Calculated properties

LaRh (space group Cmcm) by vdW-DF2 -> volume of the unit cell 211.2 Å³, number of formula units Z 4, volume per atom 26.40 Å³